First-principles data

We ran HSE06 with spin–orbit coupling on In0.5Al0.5As0.8125Sb0.1875/In0.0625Al0.875Ga0.0625As on InP(110) and found that its conduction band step from In$_{0.5}$Al$_{0.5}$As$_{0.8125}$Sb$_{0.1875}$ to In$_{0.0625}$Al$_{0.875}$Ga$_{0.0625}$As is 0.218 eV, its valence band step from In$_{0.0625}$Al$_{0.875}$Ga$_{0.0625}$As to In$_{0.5}$Al$_{0.5}$As$_{0.8125}$Sb$_{0.1875}$ is 0.357 eV, its theoretical E$_g$(In$_{0.5}$Al$_{0.5}$As$_{0.8125}$Sb$_{0.1875}$) is 1.194 eV and its theoretical E$_g$(In$_{0.0625}$Al$_{0.875}$Ga$_{0.0625}$As) is 1.769 eV.
When antifluorite Rh$_2$As is calculated with MACE-MPA-0 (machine-learned potential) (remark: without LO-TO splitting), the highest Γ-point phonon frequency is 247 cm⁻¹.
When AuPaBr6 (space group P-1) is calculated with r2SCAN+rVV10, the average volume of gold atoms by Bader partitioning is 27.0 Å3, the average volume of protactinium atoms by Bader partitioning is 18.8 Å3 and the average volume of bromine atoms by Bader partitioning is 36.2 Å3.
We ran HSE06 on O vacancy in Ba2DyNbO6 (space group Fm-3m) (remark: further charges may be stable; The perfect crystal gains by a distortion that a defect or a carrier set off in another calculation, so it is probably unstable at 0 K, and these numbers are for the undistorted form; 4f levels left out) and found that its trap level E$_t$ − E$_v$ (2+/+) is 3.49 eV, its trap depth E$_c$ − E$_t$ (2+/+) is 1.00 eV, its trap level E$_t$ − E$_v$ (+/0) is 4.15 eV and its donor ionization energy (+/0) is 0.34 eV.
When Mg$_3$(BO$_3$)$_2$ (space group Pnnm, #58) (T/K = 300) is calculated with r²SCAN, the upper cut-off frequency enclosing 50% of the integrated spectral thermal conductivity κ(ω) for 100 nm grains is 152 cm⁻¹ and the upper cut-off frequency enclosing 90% of the integrated spectral thermal conductivity κ(ω) for 100 nm grains is 282 cm⁻¹.
When SrMg$_9$Au$_2$ (space group I4$_1$/amd, #141) is calculated with r²SCAN, the occupation n_5d per Au atom is 9.8 and the band center ε_5d − E$_F$ of occupied Au states is -4.98 eV.
We ran r²SCAN on CuSi$_2$P$_3$ (space group Cc, #9) (remark: signs depend on the cell's orientation) and found that its piezoelectric matrix element d$_{11}$ (strain-charge form) is 0.4 pC/N, its piezoelectric matrix element d$_{12}$ (strain-charge form) is -0.7 pC/N, its piezoelectric matrix element d$_{13}$ (strain-charge form) is 0.1 pC/N, its piezoelectric matrix element d$_{15}$ (strain-charge form) is 1.9 pC/N, its piezoelectric matrix element d$_{24}$ (strain-charge form) is 1.2 pC/N and its piezoelectric matrix element d$_{26}$ (strain-charge form) is -1.3 pC/N.
We ran r²SCAN on Hf$_3$Zn$_2$Ga$_2$ (space group Immm, #71) and found that its EFG tensor eigenvalue V$_{zz}$ for Zn is 3.28 ×10²¹ V/m², its EFG asymmetry (Zn) is 0.35, its magnitude of C$_Q$(Zn) is 9.68 MHz, its highest zero-field quadrupole resonance frequency of the Zn nuclei is 2.84 MHz, its EFG tensor eigenvalue V$_{zz}$ for Ga is 7.23 ×10²¹ V/m² and its EFG asymmetry (Ga) is 0.04.
We ran r²SCAN on Hf$_2$TiO$_6$ (space group P4$_2$/mnm, #136) (T/K = 300) and found that its frequency ω at which the normalized cumulative κ$_L$ reaches 50% is 70 cm⁻¹ and its frequency ω at which the normalized cumulative κ$_L$ reaches 90% is 231 cm⁻¹.
We ran r²SCAN on CoRhGa2 (space group Fm-3m) and found that its real part of the dielectric function at 633 nm is -4.5 and its imaginary permittivity ε″ at 633 nm is 20.
We ran r²SCAN on Cu2ZnSnS4 (space group I-4) and found that its root mean square displacement (RMSD) of tin atoms along a single axis at 0 K is 3.8 pm and its root mean square displacement (RMSD) of tin atoms along a single axis at 300 K is 9.0 pm.
When SnGe$_3$ (space group P$\bar{4}$m2, #115) is calculated with r²SCAN (remark: without LO-TO splitting), the highest Γ-point phonon frequency is 263 cm⁻¹.